First-principles data

compound & symmetry & theory & r2SCAN Reuss-averaged bulk modulus at room temperature [GPa] \\
\hline
tetragonal Al4FeN5 & I-4, No. 82 & r2SCAN, Reuss's bound at 300 K & 198.1 \\